crystal & space group & method & result \\
\hline
Fe$_2$RhPd & P4/mmm, #123 & r²SCAN & Fe 3d orbital occupancy per atom 6.5; barycentre of the filled part of the Fe 3d band referenced to the Fermi energy -3.65 eV; Rh 4d orbital occupancy per atom 8.4; barycentre of the filled part of the Rh 4d band referenced to the Fermi energy -2.86 eV; Pd 4d orbital occupancy per atom 9.3; barycentre of the filled part of the Pd 4d band referenced to the Fermi energy -3.77 eV \\
ZrFeAl & Imma & r²SCAN & Zr 4d orbital occupancy per atom 3.1; barycentre of the filled part of the Zr 4d band referenced to the Fermi energy -1.84 eV; Fe 3d orbital occupancy per atom 6.7; barycentre of the filled part of the Fe 3d band referenced to the Fermi energy -2.43 eV; Al 3p orbital occupancy per atom 2.5; barycentre of the filled part of the Al 3p band referenced to the Fermi energy -2.98 eV \\